[r2SCAN+U] NiGeF6 (space group R-3, no. 148): thermal-conductivity-weighted median phonon mean free path Λ_50 at 300 K (Boltzmann transport, r2SCAN with Hubbard U) = 29.5 nm, four-phonon contribution to the total scattering rate of heat-carrying phonons at 300 K (BTE, r2SCAN+U) = 10.0 %
[r2SCAN+U] MgFeGaO4 (space group Imma): thermal-conductivity-weighted median phonon mean free path Λ_50 at 300 K (Boltzmann transport, r2SCAN with Hubbard U) = 155.2 nm, four-phonon contribution to the total scattering rate of heat-carrying phonons at 300 K (BTE, r2SCAN+U) = 3.8 %